* tetragonal TaV5W2 (I4/mmm): GGA-PBEsol cell volume V 227.1 Å³, number of formula units Z 2
* tetragonal Zr2NbAl2 (P4/mbm): r²SCAN cell volume V 195.9 Å³, number of formula units Z 2
* monoclinic BaZrB2O6 (P21): r²SCAN cell volume V 223.2 Å³, number of formula units Z 2
* trigonal CsScCdBr6 (P312): GGA-PBEsol cell volume V 340.1 Å³, number of formula units Z 1
* monoclinic Li4AlCr3O8 (P2/m): r2SCAN+U cell volume V (16 atoms) 136.8 Å³
* Ba2YInSe5 (Cmc21): B3LYP cell volume V (Z = 4) 1159 Å³, volume per atom 32.20 Å³
* cubic Ba2NiWO6 (Fm-3m): r2SCAN+D4 cell volume V (Z = 4) 522.0 Å³, volume per atom 13.05 Å³
* monoclinic Sc5Ga3N8 (P2/m): r²SCAN cell volume V 171.8 Å³, number of formula units Z 1